{"formula": "tetragonal Ru2Zr3", "sg": "P4/mmm", "xc": "r2SCAN", "ε2 at 0.5 eV excluding the intraband (Drude) term": 76, "ε2 at 0.75 eV excluding the intraband (Drude) term": 51, "ε2 at 1 eV excluding the intraband (Drude) term": 38, "ε2 at 1.25 eV excluding the intraband (Drude) term": 35, "ε2 at 1.5 eV excluding the intraband (Drude) term": 27, "ε2 at 2 eV excluding the intraband (Drude) term": 25}
{"formula": "orthorhombic Al3Pt5", "sg": "Pbam", "case": "point defect Au_Pt (next to 5 Al and 7 Pt), 1 in 20", "xc": "r2SCAN+rVV10", "substitution energy [eV]": 1.1}
{"formula": "LaPt2CuAl", "sg": "I-4m2", "xc": "r2SCAN", "modulus of rigidity (G) [GPa]": 23.9, "modulus of elasticity [GPa]": 67.5, "Poisson's ratio (μ)": 0.41, "mass per unit volume [g/cc]": 10.8, "bulk modulus [GPa]": 123, "universal anisotropic index": 0.58}
{"formula": "wurtzite CdO", "xc": "SevenNet-0 (machine-learned potential)", "wavenumber of the lowest-lying optical phonon at the Brillouin zone centre (negative if imaginary) [cm-1]": 52.42}